Simulation summary

r2SCAN+rVV10 shifted to the HSE06 gap predicts that RbSc5Te8 (C2/m) has a calculated onset above band gap of 0.48 eV, an onset of direct absorption at 10 per μm of 1.95 eV, a direct absorption at 589 nm of 20 per μm and an efficiency of an ideal solar cell 0.5 μm thick by direct absorption of 20.0 %.
r2SCAN shifted to the HSE06 gap gives Ce3LiS6 (No. 36) a calculated onset above band gap of 0.03 eV, an onset of direct absorption at 10 per μm of 0.53 eV, a direct absorption at 589 nm of 28 per μm and an efficiency of an ideal solar cell 0.5 μm thick by direct absorption of 11.4 %.
r2SCAN+rVV10 shifted to the HSE06 gap predicts that Y3InSe6 (Cmc21) has a calculated onset above band gap of 0.34 eV, an onset of direct absorption at 10 per μm of 3.27 eV, a direct absorption at 589 nm of 0.00 per μm and an efficiency of an ideal solar cell 0.5 μm thick by direct absorption of 8.7 %.
r2SCAN+U shifted to the HSE06 gap gives Sn2CoBa3O9 (No. 164) a calculated onset above band gap of 0.15 eV, an onset of direct absorption at 10 per μm of 1.85 eV, a direct absorption at 589 nm of 25 per μm and an efficiency of an ideal solar cell 0.5 μm thick by direct absorption of 26.1 %.